Simulation summary

zinc-blende BeS by PBE0 → theoretical smallest direct gap 7.561 eV